Computed values

tetragonal chromium disilicide (CrSi<sub>2</sub>) (P4/mmm) / PBEsol+SOC (remark: not the ground state) / total moment μ<sub>tot</sub> 1.48 μB per formula unit
Ta10CoIr (C2/m) / r²SCAN (remark: another spin order may be lower) / total spin moment 0.82 μB/formula unit
hexagonal GaZr<sub>4</sub>C<sub>3</sub> (P6<sub>3</sub>/mmc) / r²SCAN / total spin moment 0.00 μB/formula unit
monoclinic Al<sub>8</sub>Mg<sub>9</sub>Ca<sub>3</sub>Si<sub>12</sub>O<sub>48</sub> (C2) / r²SCAN / net magnetic moment 0.00 μB/formula unit
LiAgTe (I4/mmm) / r²SCAN+rVV10 / magnetic moment per formula unit 0.00 μB
Ag2Te17 (C2) / r²SCAN+rVV10 / total magnetization per formula unit 0.00 μB
tetragonal VCaS<sub>3</sub> (P4mm) / PBEsol (remark: another spin order may be lower) / total magnetic moment 1.00 μB per formula unit
trigonal InNi<sub>2</sub>Se<sub>3</sub> (P-3m1) / r²SCAN / total magnetic moment 0.00 μB per formula unit
Ti2Fe7Al2Si (Immm) / r²SCAN / total magnetic moment 0.00 μB per formula unit
lead manganese tungstate (Fm-3m, #225) / WC (remark: other calculations of this phase find no net moment) / net moment 4.71 μB/formula unit
MnV2S6 (C2/m) / r²SCAN+D3(BJ) (remark: doubtful) / total magnetic moment 0.76 μB per formula unit
orthorhombic Ru<sub>2</sub>CuOI<sub>6</sub> (Immm) / r²SCAN+rVV10 (remark: the magnetic order is undecided) / total magnetic moment 0.00 μB/formula unit
trigonal Zn<sub>2</sub>CuCa<sub>2</sub>Sb<sub>3</sub> (P-3m1) / HSE06 / total magnetic moment 0.00 μB/formula unit
CaF2-type chromium dioxide / WC (remark: another spin order may be lower) / total magnetic moment per formula unit 2.00 μB
β-lithium gallate / r²SCANh / total magnetic moment per formula unit 0.00 μB
SrPdIn (Pnma) / r²SCAN / net moment 0.00 μB/formula unit